| Compound | Symmetry | Case | Functional | Result |
|---|---|---|---|---|
| Pt8Zn2Sb | C2/m | - | r²SCAN | computed band gap 0.00 eV |
| SrMoO4 | I41/amd | - | r2SCAN+rVV10 | computed smallest direct gap 4.324 eV |
| CuTi<sub>4</sub>O<sub>2</sub> | Cmcm | - | r²SCAN | permittivity at 633 nm (ε1) 0.45; permittivity at 633 nm (ε2) 21 |
| PtPdYCa | Amm2 | - | r²SCAN | elastic constant (C44) 25.4 GPa; elastic constant (C55) 40.2 GPa; elastic constant (C66) 43.2 GPa |
| CoRu<sub>3</sub>Sc<sub>2</sub> | R-3m | - | GGA-PBEsol | formation energy -0.35 eV per atom |
| FeY<sub>3</sub> | Cmcm | - | r²SCAN | elastic constant (C11) 86.1 GPa; elastic constant (C12) 33.3 GPa; elastic constant (C13) 26.0 GPa; elastic constant (C22) 66.4 GPa; elastic constant (C23) 28.3 GPa; elastic constant (C33) 86.7 GPa |
| IrSbP (100) | P2<sub>1</sub>/c | outermost layer Sb, subsurface Ir, from the bulk band edges | r²SCAN | surface electron affinity 3.95 eV |
| AgIr<sub>2</sub>La<sub>2</sub> | Cmmm | - | MACE-MPA-0 (machine-learned potential) | lowest optical phonon at the zone centre (negative if imaginary) 52.84 cm⁻¹ |